First-principles data

1. orthorhombic scandium tungsten boride (ScW3B4) [Pmm2]: DFT (r2SCAN) total magnetization per formula unit 0.00 μB
2. monoclinic niobium tungsten chloride (NbWCl6) [C2]: r2SCAN+U+rVV10 total magnetization per formula unit 0.00 μB
3. tetragonal Li-Ba-Ag-Bi compound LiBa2Ag3Bi4 [P-4m2]: DFT (PBEsol) total magnetization per formula unit 0.00 μB
4. rhombohedral BaSrThHfO6 [R3]: DFT (r2SCAN) total magnetization per formula unit 0.00 μB
5. polar lithium osmate: DFT (r2SCAN) total magnetization per formula unit 0.00 μB
6. tetragonal TbBiCu2O2S2 [P4mm]: hybrid DFT (HSE06) (remark: 4f moments left out) total magnetization per formula unit 0.00 μB
7. CsRhSb [P4/nmm]: DFT (PBE) total magnetization per formula unit 0.00 μB
8. tetragonal Ir-Co compound IrCo [I41/amd]: hybrid DFT (HSE06) total magnetization per formula unit 1.89 μB
9. rhombohedral Ge2TeI2 [R-3m]: r2SCAN+rVV10 total magnetization per formula unit 0.00 μB
10. orthorhombic Cu-Co-Pt-Ni compound CuCoPtNi [Pmmm]: DFT (PBEsol) (remark: another spin order may be lower) total magnetization per formula unit 2.70 μB
11. monoclinic TaOI2 [C2/m]: r2SCAN+rVV10 total magnetization per formula unit 0.00 μB
12. ErRh4B4 [P42/nmc]: DFT (PBE) (remark: 4f moments left out) total magnetization per formula unit 0.00 μB